Calculated properties

Crystal; Space group; Case; Method; Remark; Result
hexagonal manganese; No. 194; at 10 GPa; optB88-vdW; -; density of states within about 0.2 eV of the Fermi level 1.296 states/eV per atom
hexagonal ordered Ba0.5Sr0.5; No. 187; -; DFT-PBEsol; -; "density of states within about 0.2 eV of the Fermi level 1.413 states/eV per atom; mean Fermi velocity 2.427 10⁵ m/s; Drude plasma energy (mean over directions) 2.017 eV; Drude plasma energy (in the basal plane) 1.906 eV; Drude plasma energy (along c) 2.222 eV; resistivity times mean free path, ρλ (mean over directions) 30.81 10⁻¹⁶ Ω m²"
trigonal Mg2Ag3In(11-20) slab; No. 164; 7.0 Å film; DFT-r2SCAN; doubtful; density of states within about 0.2 eV of the Fermi level 0.413 states/eV per atom
AuIn2; Fm-3m; -; DFT-PBEsol; -; "density of states within about 0.2 eV of the Fermi level 0.343 states/eV per atom; mean Fermi velocity 11.60 10⁵ m/s; Drude plasma energy (mean over directions) 7.382 eV; resistivity times mean free path, ρλ (mean over directions) 11.17 10⁻¹⁶ Ω m²"
orthorhombic TaRuCoAl; No. 47; -; HSEsol; -; "density of states within about 0.2 eV of the Fermi level 0.291 states/eV per atom; spin polarisation near the Fermi level 83.66 %; largest spin moment on one atom 1.503 μB"
B2 CuSc; No. 221; -; WC; -; "density of states within about 0.2 eV of the Fermi level 0.672 states/eV per atom; mean Fermi velocity 4.916 10⁵ m/s"
A15 Cr3Rh; -; +1% biaxial strain in the (001) plane; DFT-r2SCAN; -; "density of states within about 0.2 eV of the Fermi level 1.518 states/eV per atom; energy relative to the unstrained cell 4.005 meV/atom; mean in-plane stress, positive in tension 5.042 GPa"
rhombohedral BaCuZnAl; No. 160; -; DFT-PBEsol; -; "density of states within about 0.2 eV of the Fermi level 0.583 states/eV per atom; mean Fermi velocity 4.623 10⁵ m/s"
tetragonal Ag9Li; No. 123; -; AM05; doubtful; density of states within about 0.2 eV of the Fermi level 0.258 states/eV per atom
rhombohedral Ti3NbC2N2; No. 166; -; DFT-PBEsol; -; density of states within about 0.2 eV of the Fermi level 0.364 states/eV per atom
Ni2In-type MnPtGa; -; -; r2SCAN+rVV10; -; "density of states within about 0.2 eV of the Fermi level 0.307 states/eV per atom; spin polarisation near the Fermi level -1.52 %; largest spin moment on one atom 4.092 μB"
cubic Nb6SnBi; No. 200; -; DFT-PBEsol; -; density of states within about 0.2 eV of the Fermi level 1.230 states/eV per atom